SrPo(BO3)2 (R-3)
functional: r2SCAN with spin–orbit coupling
energy separation of the spin-split valence bands: 0.00 meV
linear-in-k valence-band spin-splitting parameter: 0.00 eV Å
energy separation of the spin-split conduction bands: 0.00 meV
linear spin-splitting coefficient of the conduction band: 0.00 eV Å

Cs4Rb3AgCl8 (C2/m, no. 12)
functional: r2SCAN with spin–orbit coupling
energy separation of the spin-split valence bands: 0.00 meV
linear-in-k valence-band spin-splitting parameter: 0.00 eV Å
energy separation of the spin-split conduction bands: 0.00 meV
linear spin-splitting coefficient of the conduction band: 0.00 eV Å

Tl2CaThTe4 (P2/m, no. 10)
functional: r2SCAN with spin–orbit coupling
energy separation of the spin-split valence bands: 0.00 meV
linear-in-k valence-band spin-splitting parameter: 0.00 eV Å
energy separation of the spin-split conduction bands: 0.00 meV
linear spin-splitting coefficient of the conduction band: 0.00 eV Å

Li2MgPdF6 (P1, no. 1)
functional: r2SCAN with spin–orbit coupling
energy separation of the spin-split valence bands: 0.00 meV
energy separation of the spin-split conduction bands: 2 meV

RbCoH4 (C2/m, no. 12)
functional: r2SCAN with spin–orbit coupling
energy separation of the spin-split valence bands: 0.00 meV
linear-in-k valence-band spin-splitting parameter: 0.00 eV Å
energy separation of the spin-split conduction bands: 0.00 meV
linear spin-splitting coefficient of the conduction band: 0.00 eV Å

K2Ca2AsP (P4mm)
functional: r2SCAN with spin–orbit coupling
energy separation of the spin-split valence bands: 0.00 meV
linear-in-k valence-band spin-splitting parameter: 0.07 eV Å
energy separation of the spin-split conduction bands: 0.00 meV

RbNaSe3 (Cmc21, no. 36)
functional: r2SCAN with spin–orbit coupling
energy separation of the spin-split valence bands: 14 meV
energy separation of the spin-split conduction bands: 2 meV

BiCdO2At (P21/m, no. 11)
functional: r2SCAN with spin–orbit coupling
energy separation of the spin-split valence bands: 0.00 meV
linear-in-k valence-band spin-splitting parameter: 0.00 eV Å
energy separation of the spin-split conduction bands: 0.00 meV
linear spin-splitting coefficient of the conduction band: 0.00 eV Å

RbCuMgCl6 (C2, no. 5)
functional: r2SCAN with spin–orbit coupling
energy separation of the spin-split valence bands: 4 meV
energy separation of the spin-split conduction bands: 7 meV

Ba2GaSe4 (P21/c, no. 14)
functional: r2SCAN with spin–orbit coupling
energy separation of the spin-split valence bands: 0.00 meV
linear-in-k valence-band spin-splitting parameter: 0.00 eV Å
energy separation of the spin-split conduction bands: 0.00 meV
linear spin-splitting coefficient of the conduction band: 0.00 eV Å

Na2Ga2GeO6 (C2/m, no. 12)
functional: r2SCAN with spin–orbit coupling
energy separation of the spin-split valence bands: 0.00 meV
linear-in-k valence-band spin-splitting parameter: 0.00 eV Å
energy separation of the spin-split conduction bands: 0.00 meV
linear spin-splitting coefficient of the conduction band: 0.00 eV Å

CaSc2S4 (Cmcm, no. 63)
functional: r2SCAN with spin–orbit coupling
energy separation of the spin-split valence bands: 0.00 meV
linear-in-k valence-band spin-splitting parameter: 0.00 eV Å
energy separation of the spin-split conduction bands: 0.00 meV
linear spin-splitting coefficient of the conduction band: 0.00 eV Å